Crystal; Symmetry; Method; Result
TaVN; P3m1; DFT (PBE); cell volume V (3 atoms) 36.48 Å³
RbIn2TlSe4; P-6m2; HSE06 hybrid DFT; "volume of the conventional unit cell 224.0 Å³; number of formula units Z 1"
ZnGaON; Pca21; r2SCAN meta-GGA; "volume of the unit cell 185.6 Å³; number of atoms in the cell 16"
Lu2TeS; R-3m; r2SCAN meta-GGA; "conventional cell volume (hexagonal axes) 277.6 Å³; number of formula units Z 3; volume per atom 23.13 Å³"
Co2Cu2Al; I4/mmm; DFT-LDA; "unit cell volume 107.4 Å³; number of formula units Z 2; volume per atom 10.74 Å³"
Nb6Mn5Ru; Immm; r2SCAN meta-GGA; "cell volume 347.8 Å³; number of formula units Z 2"
CaGa2Bi2O7; R32; SevenNet-l3i5 (machine-learned potential); "cell volume V (hexagonal axes) 608.7 Å³; number of atoms in the cell 36"
MgHg4Se3Te2; R3m; PW91; "volume of the unit cell (hexagonal axes) 974.6 Å³; number of formula units Z 3; volume per atom 32.49 Å³"